Computed values

formula & space group & theory & result \\
\hline
monoclinic TiWZr2Se8 & C2/m, monoclinic & rev-vdW-DF2 & volume of the unit cell (Z = 2) 545.3 Å³ \\
monoclinic Al2Ga5N5As2 & Cm, monoclinic & DFT-PBEsol & volume of the unit cell 384.1 Å³; number of atoms in the cell 28 \\
trigonal Al3Ga3As5Sb & P3m1, trigonal & DFT-PBE & volume of the unit cell 296.7 Å³; number of atoms in the cell 12 \\
CuAu-ordered copper indium sulfide & - & PET-MAD-S 1.6 (machine-learned potential) & volume of the unit cell 84.81 Å³; number of formula units Z 1 \\